r2SCAN meta-GGA run on MnC4N6 (P42/mnm) finished: energy separation to the next valence band of the same spin = 0.37 eV
r2SCAN with spin–orbit coupling run on FeSi₄P₄ (P1, no. 1), mobile electrons (remark: The undoped crystal's own electrons and holes change the coefficient by 10 μV/K or more up to 10¹⁸ per cm³ at 900 K, and the second set's often at heavier doping and lower temperature too. Those values hang on the gap, and on giving electrons and holes the same relaxation time. r2SCAN usually makes a gap too narrow. HSE06 gives these bands a gap of 1.76 eV) finished: thermopower at 300 K for a doping level of 1e+18 cm⁻³ = -548 μV/K, thermopower at 300 K for a doping level of 1e+19 cm⁻³ = -352 μV/K, thermopower at 300 K for a doping level of 1e+20 cm⁻³ = -171 μV/K, thermopower at 300 K for a doping level of 1e+21 cm⁻³ = -51 μV/K
HSE06 hybrid DFT run on TaMo (Fd3̄m, no. 227), at the lattice parameters of WMo (remark: doubtful) finished: Fermi-surface average of vF = 7.810 10⁵ m/s
r2SCAN meta-GGA run on Nb5Mo3 (P4/mmm) (remark: metallic, and in good metals electrons carry most of the heat) finished: Wiedemann–Franz electronic thermal conductivity at 300 K = 98 W/m-K, ratio of bulk to shear moduli (K/G) = 3.42, longitudinal sound velocity vL = 5.62 km s⁻¹, shear wave velocity = 2.58 km s⁻¹, Debye velocity = 2.91 km s⁻¹, Debye temperature TD = 336 K, minimum lattice contribution to the thermal conductivity = 0.91 W/m-K
r2SCAN+rVV10 run on CrPSe4 (C2/m) finished: C44 = 8.7 GPa, C55 = 12.2 GPa, C66 = 43.4 GPa, C15 = 1.0 GPa, C25 = 4.5 GPa, C35 = -2.1 GPa
PBEsol+DMFT run on (010)-oriented VNb₂TaO₈ surface (Imm2, no. 44), 3.4-Å-thick slab (remark: not the ground state) finished: largest lasting magnetic moment of any d shell in the paramagnetic regime = 2.899 μB, highest instantaneous on-site magnetic moment of the d electrons = 2.981 μB
r2SCAN+rVV10 run on amorphous Si58Al33Ca9 oxide (remark: a learned potential made the glass; this method failed its lab check; its conductivities tend to be low) finished: Allen–Feldman thermal conductivity κAF at 300 K = 0.947 W/m-K, α(300 K) = 0.499 mm²/s
r2SCAN meta-GGA run on ErBi2O4Cl (P4/mmm), self-trapped electron (remark: no self-trapped carrier was found) finished: trapping energy = 0.00 eV